{"compound": "Y₂CuAl", "space_group": "Amm2", "method": "r²SCAN", "states at the Fermi level [per eV per atom]": 0.87}
{"compound": "As2Te2O9", "space_group": "Cc", "method": "r²SCAN", "electron mass (at 19° from a) [m_e]": 0.67, "electron mass (along b) [m_e]": 0.83, "electron mass (at 19° from the normal to the ab plane) [m_e]": 2.0}
{"compound": "C16H14Ag2CuN6", "space_group": "C2/c", "method": "HSE", "calculated band gap [eV]": 2.98}
{"compound": "Sr₂Y₄Cu₂Fe₂O₁₃", "space_group": "C2/c", "method": "r2SCAN+U", "field gradient Vzz (Sr) [×10²¹ V/m²]": 3.08, "field gradient's asymmetry (Sr)": 0.32, "quadrupole coupling size (Sr) [MHz]": 22.7, "highest NQR line (Sr) [MHz]": 3.75, "field gradient Vzz (Cu) [×10²¹ V/m²]": -14.5, "field gradient's asymmetry (Cu)": 0.47}
{"compound": "Au3Ge4", "space_group": "C2/m", "method": "r²SCAN", "elastic constant (C44) [GPa]": 18.9, "elastic constant (C55) [GPa]": 25.4, "elastic constant (C66) [GPa]": 25.3, "elastic constant (C15) [GPa]": 3.0, "elastic constant (C25) [GPa]": 2.6, "elastic constant (C35) [GPa]": 8.6}
{"compound": "famatinite (Cu₃SbS₄)", "system": "+1% uniaxial strain along [100]", "method": "SevenNet-l3i5 (machine-learned potential)", "lowest optical phonon at the zone centre (negative if imaginary) [cm⁻¹]": 59.50}
{"compound": "DyBi₂O₄I", "space_group": "P4/mmm", "method": "r²SCAN", "mean on site force constant (Dy) [N/m]": 178, "mean on site force constant (Bi) [N/m]": 205, "mean on site force constant (O) [N/m]": 149, "mean on site force constant (I) [N/m]": 43}
{"compound": "TlSnGaF₆", "space_group": "P3", "method": "HSE06+BSE", "binding energy of the lowest direct exciton [eV]": 0.916, "energy of the lowest bright exciton [eV]": 4.401, "refractive index at 589 nm with excitons": 1.906}
{"compound": "crystalline VWC₂ on a-ZrO₂, interfacial oxygen 4.5 nm⁻²", "method": "r2SCAN with HSE06 band edges", "remark": "a learned potential made the glass; doubtful", "hole barrier [eV]": 3.819}
{"compound": "Si(001)/NiSi(212) heterointerface with As atoms occupying Si sites", "system": "1.69×10¹⁴ per cm²", "method": "r²SCAN", "remark": "a nearly equal site gives another shift; the contact is strongly strained; an idealized interface; this method failed its lab check", "energy relative to the main interface site (in place of Si, in the interior of Si) [eV]": 0.70, "energy relative to the main interface site (in place of Si, in the seventh atomic layer of Si) [eV]": 0.58, "energy relative to the main interface site (in place of Si, in the third atomic layer of Si) [eV]": 0.11, "energy relative to the main interface site (in place of Si, in the second atomic layer of Si) [eV]": 0.00, "energy relative to the main interface site (in place of Si, in the first atomic layer of Si) [eV]": 0.06, "energy relative to the main interface site (in place of Si, in the interior of NiSi) [eV]": 0.88}
{"compound": "Tl2BaSe2", "space_group": "R-3m", "method": "r²SCAN", "calculated least direct gap [eV]": 1.57, "calculated band gap with spin-orbit coupling [eV]": 1.12}
{"compound": "ordered Mg₀.₅Cd₀.₂₅Hg₀.₂₅Se", "space_group": "P3m1", "system": "(112̄0) slab, 8.6 Å film", "method": "N12", "remark": "doubtful: it includes the strain energy of another functional's geometry", "surface energy [J/m²]": 0.24}
{"compound": "monoclinic BaBiO₃", "space_group": "C2/m", "system": "neutral vacancy on the Bi sublattice (V_Bi), site 2a at 0 0 0, Bi-rich", "method": "r²SCAN", "unrelaxed formation energy [eV]": 5.86}
{"compound": "LaMgPd", "space_group": "Pnma", "method": "r²SCAN", "resistivity times mean free path along worst axis [×10⁻¹⁶ Ω m²]": 29.8}
{"compound": "In₃AuAs₄", "space_group": "I4̄2m", "method": "r²SCAN", "density [g/cm³]": 6.358, "mean distance to the nearest neighbour [Å]": 2.567, "lattice constant a [Å]": 5.943, "lattice constant c [Å]": 12.44, "mean distance from the As site to its 4 nearest neighbours [Å]": 2.615}
{"compound": "BaAl2V2O8", "space_group": "P-3", "method": "PBEsol+U", "calculated band gap [eV]": 0.00}
{"compound": "Cu₄Au", "space_group": "Immm", "method": "r²SCAN", "formation energy [eV per atom]": -0.01}
{"compound": "C6H6N2O", "space_group": "P21/c", "method": "r2SCAN+rVV10", "mean Bader basin volume (C) [Å³]": 9.6, "mean Bader basin volume (H) [Å³]": 4.9, "mean Bader basin volume (O) [Å³]": 16.6, "mean Bader basin volume (N) [Å³]": 16.6}
{"compound": "Mg₅In₂", "space_group": "Ibam", "system": "In–Mg antisite pair, charge: 0", "method": "r²SCAN", "energy to exchange two nearby atoms [eV]": 0.80}
{"compound": "Nb₂PtTe₆", "space_group": "C2/m", "system": "(403̄) slab", "method": "r2SCAN+D4", "surface energy [J/m²]": 0.25}
{"compound": "CoGe₂", "space_group": "Cmce", "system": "+5.4% shear strain between [001] and [100]", "method": "DFT-LDA", "density of states within about 0.4 eV of the Fermi level [states/eV per atom]": 0.482}
{"compound": "Ti₂CuAu", "space_group": "P4mm", "method": "r²SCAN", "reflectance (450 nm) [%]": 47, "reflectance (550 nm) [%]": 62, "reflectance (633 nm) [%]": 60, "reflectance (650 nm) [%]": 59}
{"compound": "Ca₂In₃Ga₂", "space_group": "C2/m", "method": "r²SCAN", "elastic constant (C44) [GPa]": 19.7, "elastic constant (C55) [GPa]": 23.2, "elastic constant (C66) [GPa]": 23.9, "elastic constant (C15) [GPa]": -3.6, "elastic constant (C25) [GPa]": -0.4, "elastic constant (C35) [GPa]": -2.2}
{"compound": "BaZnGa₂Al", "space_group": "I4̄m2", "system": "-1% uniaxial strain along [001]", "method": "r²SCAN", "mean transverse strain [%]": 0.301}